DFT results

* Ca1 Cu1 Pd1 in Imma: r2SCAN meta-GGA volume of the unit cell (12 atoms) 212.3 Å³
* F1 N1 O2 in P-1: r²SCAN+rVV10 volume of the unit cell 102.4 Å³, number of formula units Z 2
* HfNb2Si2C5 in R3m: r2SCAN meta-GGA volume of the unit cell (hexagonal axes, 30 atoms) 390.3 Å³
* InGaCdO4 in R3m: DFT (PBEsol) volume of the unit cell (hexagonal axes, 21 atoms) 266.9 Å³
* Be1 Hg1 Te2 in Pna21: r²SCAN+rVV10 volume of the unit cell (Z = 4) 443.2 Å³
* Be2 O5 Zn3 in P21: r2SCAN meta-GGA volume of the unit cell 380.0 Å³, number of formula units Z 4
* F1 Ga2 H1 Mg2 Mn1 O19 P4 V3 in Pm: r²SCAN+U volume of the unit cell (Z = 1) 400.3 Å³, volume per atom 12.13 Å³
* IrNiSi4 in P4/mmm: DFT-LDA volume of the unit cell 83.50 Å³, number of formula units Z 1
* α-W2C in P-3m1: optB88-vdW volume of the unit cell 37.93 Å³, number of formula units Z 1
* Sn4S6TeSe in Pm: r²SCAN+D3(BJ) volume of the unit cell 308.7 Å³, number of formula units Z 1
* Ag2 Hg1 Se4 Si1 in Pmn21: r²SCAN+rVV10 volume of the unit cell 404.6 Å³, number of formula units Z 2, volume per atom 25.29 Å³
* F5 Hf1 K2 Na1 O1 in I4mm: r2SCAN meta-GGA volume of the unit cell 308.6 Å³, number of formula units Z 2, volume per atom 15.43 Å³